DFT results

Formula; Space group; System; Theory; Remark; Result
ZnMg2As2; P3m1; -; r2SCAN; -; formation energy per atom -0.61 eV atom⁻¹
MgCaP2O7; P-1; -; r2SCAN; -; "stiffness coefficient c44 43.0 GPa; stiffness coefficient c55 68.5 GPa; stiffness coefficient c66 53.2 GPa; stiffness coefficient c14 3.3 GPa; stiffness coefficient c15 -6.9 GPa; stiffness coefficient c16 -5.6 GPa"
ordered ZnTe0.75Se0.25; P-43m; tellurium-on-zinc antisite; r2SCAN+rVV10 with HSE06 band edges; -; "unpaired-electron count n_unp at a net charge of +2 0.00; unpaired-electron count n_unp at a net charge of +1 1; unpaired-electron count n_unp at a net charge of 0 0.00; unpaired-electron count n_unp at a net charge of -1 1; unpaired-electron count n_unp at a net charge of -2 0.00"
tau-Ni21Ta2B6; -; -; r2SCAN; -; "ε2 at 0.5 eV excluding the intraband (Drude) term 79; ε2 at 0.75 eV excluding the intraband (Drude) term 60; ε2 at 1 eV excluding the intraband (Drude) term 35; ε2 at 1.25 eV excluding the intraband (Drude) term 28; ε2 at 1.5 eV excluding the intraband (Drude) term 30; ε2 at 2 eV excluding the intraband (Drude) term 26"
RhYC2; C2; -; PBEsol; doubtful: it relaxed to a cell whose proportions differ from the given one's by over 8%; mean density of states in a window of roughly ±0.4 eV centred on EF 0.237 states/eV per atom
RhNi2La; R-3m; -; r2SCAN; -; formation energy per atom -0.36 eV atom⁻¹
Ac4B4Br5; C2/m; -; r2SCAN+rVV10; -; Fermi-level density of states 0.036 per eV per atom
RhVTaTi; P4mm; -; r2SCAN; -; "hyperbolic spectral bandwidth Δ(ħω) 0.00 eV; average interband contribution to Im(ε) in the 800–2500 nm range 61"
SrGePN3; P21; -; r2SCAN+rVV10; -; V/N 14.2 Å3/atom
C9H5ClFNO2S; P21/c; -; r2SCAN+rVV10; -; "number of 2p electrons per nitrogen atom in filled states 3.6; normalized first moment of the occupied N 2p projected density of states about the VBM -3.48 eV; number of 3p electrons per sulfur atom in filled states 1.7; normalized first moment of the occupied S 3p projected density of states about the VBM -7.34 eV; number of 3p electrons per chlorine atom in filled states 5.2; normalized first moment of the occupied Cl 3p projected density of states about the VBM -2.93 eV"
TlGeAsO6; P312; -; r2SCAN; -; "DOS effective mass md* of the conduction band 0.19 m_0; effective density of states at the conduction band edge at 300 K 2e+18 cm⁻³; effective mass (holes) 5.5 m_0; density of states effective mass of holes 25 m_0; hole effective density of states (Nv) at 300 K 3.1e+21 cm⁻³; energy offset between the first and second valence bands 0.01 eV"
HoO2H2Cl; P21/m; -; r2SCAN+rVV10; -; "hole mass 6° off the a-axis 0.74 m_0; hole eff. mass (b direction) 3.5 m_0; hole mass 6° off the ab-plane normal 3.6 m_0"
Ta2Sr2O7; C2/m; oxygen-site chlorine (3-fold site), 1 in 21; r2SCAN+rVV10; -; total magnetization of the cell 1 μ_B
CaYSe2F; P4/nmm; -; r2SCAN; may be too low, without LO-TO splitting; largest phonon frequency in the Brillouin zone 343 1/cm
Rh3ScGe2; Imma; -; LDA; -; bulk modulus 164 GPa
TiLi2TeO6; Pnn2; -; r2SCAN; -; bulk modulus 112 GPa
SnGaPd; F-43m; -; AM05; -; V/N 19.7 Å3/atom
Al6AuCuLa6Si4; P-62m; +3% biaxial strain in the (0001) plane; r2SCAN; -; "a-axis length 7.478 Å; lattice constant c 8.638 Å; mass density 5.431 g/cc; average nearest-neighbor distance 2.883 Å; distance from aluminum to the closest atom in its first coordination shell 2.684 Å; longest center-to-vertex distance in the Al coordination polyhedron 2.998 Å"
PuBr3-type dysprosium chloride (010) on top of apatite Ca5P3O12F(10-11); -; -; r2SCAN+rVV10; -; "ideal work of separation 0.50 J m-2; minimum distance across the interface d_min 2.21 Å; interface dipole 0.09 eV"
Ga5Rh2Ba; Immm; -; r2SCAN; -; "CIE L* 80; color coordinate a* -4; yellowness (b*) 8; CIE 1976 a,b chroma 9"
C11H15BINO4; P21; -; r2SCAN+rVV10; -; calculated direct gap Eg,dir with spin-orbit coupling included 3.75 eV
Zn2AgNaBr6; C2/c; -; r2SCAN+rVV10; -; V/N 27.7 Å3/atom
GaFr3O3; C2/m; -; r2SCAN+rVV10; -; "calculated direct band gap 2.72 eV; calculated Eg (with SOC) 2.72 eV; calculated direct gap Eg,dir with spin-orbit coupling included 2.73 eV"
ordered Bi2Se1.5S1.5; Pmc21; -; r2SCAN+rVV10; -; "largest phonon frequency in the Brillouin zone 280 1/cm; average phonon frequency 129 1/cm; TD derived from the average phonon frequency 247 K; largest phonon band gap 0 1/cm; phonon zero-point energy EZP 23.9 meV per atom; specific heat capacity at constant volume cV (T = 298 K) 0.205 kJ/(kg K)"
Hf2Rh; I4/mcm; -; PBEsol+DMFT; -; "largest local d moment surviving at long times in the paramagnet 0.050 μ_B; maximum instantaneous local moment of a d shell 1.233 μ_B; m*/m_band 1.016"
U4PbO12; C2/m; -; r2SCAN+U; -; "calculated direct band gap 1.56 eV; calculated Eg (with SOC) 1.18 eV"
BiZrLaO6; P312; on the lattice of LaZrSbO6; PBEsol; -; "lowest optical phonon frequency at Γ (imaginary shown as negative) 61.79 1/cm; mean electronic dielectric constant ε∞ 4.881; long-wavelength index of refraction (isotropic average) 2.209; ne − no -0.232"
ordered Mg0.5Zn0.5La2Ag; R-3m; -; r2SCAN+D3(BJ); -; formation energy per atom -0.21 eV atom⁻¹
SnSr3S4; I4/mmm; -; r2SCAN+rVV10; -; formation energy per atom -1.97 eV atom⁻¹
TlLa6Te8; Fm-3m; -; r2SCAN+rVV10; -; V/N 35.9 Å3/atom
Au; -; niobium substitutional, 1 in 27; r2SCAN; doubtful; energy of substitution 0.56 eV
Na3TlCe2Se6; C2/m; -; r2SCAN+rVV10; -; "number of 6s electrons per thallium atom in filled states 1.4; occupied Tl 6s band center relative to the Fermi level -5.94 eV; number of 6p electrons per thallium atom in filled states 1.4; number of 5d electrons per cerium atom in filled states 1.9"